DFT results

Compound	Space group	Functional	E_mix (ref. CdTe and HgTe, both F-43m) [meV per atom]
ordered Cd0.75Hg0.25Te	P-43m	Stillinger-Weber (force field)	0.017